Simulation summary

According to r²SCAN, cubic LaRuGa₃ (space group Pm3̄m, No. 221) has a unit cell volume (15 atoms) of 285.2 Å³.
At the r2SCAN+rVV10 level, trigonal Ti₂C (space group R3̄m, No. 166) shows a unit cell volume (hexagonal axes, Z = 3) of 117.7 Å³.
According to r²SCAN, tetragonal RbAl₂PS₆ (space group I422, No. 97) has a unit cell volume (Z = 4) of 1170 Å³.
According to GFN1-xTB (tight binding), GaAl3BAs5 (space group R3m) has a unit cell volume (hexagonal axes, Z = 3) of 612.1 Å³.
According to r²SCAN, monoclinic GaAl₃O₆ (space group Pc, No. 7) has a unit cell volume of 175.6 Å³ and a number of formula units Z of 2.
According to r²SCAN, orthorhombic Hf₃Ir₅ (space group Cmmm, No. 65) has a unit cell volume (Z = 2) of 261.9 Å³.
At the r²SCAN level, rhombohedral InGa₂B₂Bi₅ (space group R3m, No. 160) shows a unit cell volume (hexagonal axes, Z = 3) of 860.3 Å³.
At the GGA-PBE level, trigonal SnSi₅C₆ (space group P3m1, No. 156) shows a unit cell volume (Z = 1) of 137.6 Å³.